Calculations on Ti4C5 in I4/m with MACE-MPA-0 (machine-learned potential) yield a unit-cell volume (Z = 2) of 199.8 Å³.
Calculations on AlTiSbO6 in P42nm with r2SCAN meta-GGA yield a unit-cell volume of 185.0 Å³ and a number of formula units Z of 2.
Calculations on BeZnSe2 in Pmn21 with r2SCAN+D3(BJ)-ATM yield a unit-cell volume (Z = 2) of 156.6 Å³ and a volume per atom of 19.57 Å³.
Calculations on Y2RuPt3Si4 in P-4m2 with r2SCAN meta-GGA yield a unit-cell volume (10 atoms) of 168.7 Å³.
Calculations on SiSb2O7 in P63/m with MACE-MPA-0 (machine-learned potential) yield a unit-cell volume of 300.9 Å³, a number of atoms in the cell of 20 and a volume per atom of 15.04 Å³.
Calculations on Sn2HgS3 in I4/mmm with DFT (PBEsol) yield a unit-cell volume (12 atoms) of 268.8 Å³.
Calculations on Cs3Ho2TmTe6 in C2/m with r2SCAN+rVV10 yield a unit-cell volume of 915.6 Å³ and a number of formula units Z of 2.
Calculations on MoCu3S4 in P-43m with r2SCAN meta-GGA yield a unit-cell volume of 162.0 Å³, a number of atoms in the cell of 8 and a volume per atom of 20.26 Å³.
With DFT (PBEsol), we obtain for Ta4NbMo3C6 in Pm a unit-cell volume of 163.9 Å³ and a number of atoms in the cell of 14.
Calculations on FeNi5O6 in C2/m with DFT (PBE) (remark: not the ground state) yield a unit-cell volume of 229.6 Å³ and a number of atoms in the cell of 24.
Calculations on Hf3S5Se in Cm with PBE+D3(BJ) yield a unit-cell volume (Z = 2) of 398.8 Å³ and a volume per atom of 22.15 Å³.
Calculations on CdSbO2Cl in Pbcm with r2SCAN meta-GGA yield a unit-cell volume (20 atoms) of 350.4 Å³ and a volume per atom of 17.52 Å³.
With r2SCAN meta-GGA, we obtain for TaNbAsP3 in Cm a unit-cell volume of 198.8 Å³, a number of formula units Z of 2 and a volume per atom of 16.57 Å³.
With r2SCAN meta-GGA, we obtain for IrZnGa4 in I4/mcm a unit-cell volume (Z = 4) of 393.6 Å³ and a volume per atom of 16.40 Å³.
With CHGNet 0.3.0 (machine-learned potential), we obtain for Mg6CuSn in Amm2 a unit-cell volume (16 atoms) of 340.7 Å³.
Calculations on RuZn in Pm-3m with MS-PBEl yield a unit-cell volume (Z = 1) of 26.91 Å³.
Calculations on Pt2Ga3 in P-3m1 with PW91 yield a unit-cell volume of 86.08 Å³, a number of formula units Z of 1 and a volume per atom of 17.22 Å³.
Calculations on Ba3InTe4I in I4/mcm with r2SCAN meta-GGA yield a unit-cell volume (Z = 4) of 1404 Å³.
With r2SCAN meta-GGA, we obtain for Ga2SSe2 in Cm a unit-cell volume (10 atoms) of 240.5 Å³.
Calculations on YNbGe in P4/nmm with r2SCAN meta-GGA yield a unit-cell volume of 127.4 Å³ and a number of atoms in the cell of 6.
With PET-OMAD-S (machine-learned potential), we obtain for CaAuAs in P-6m2 a unit-cell volume (3 atoms) of 66.43 Å³.
Calculations on Li3V2O4F2 in P21/m with r2SCAN+U yield a unit-cell volume of 227.5 Å³ and a number of atoms in the cell of 22.
Calculations on SnSiTe3 in P-31m with BEEF-vdW yield a unit-cell volume (Z = 2) of 338.1 Å³.
With r2SCAN meta-GGA, we obtain for VFe4CoSi2 in R3m a unit-cell volume (hexagonal axes) of 265.9 Å³ and a number of atoms in the cell of 24.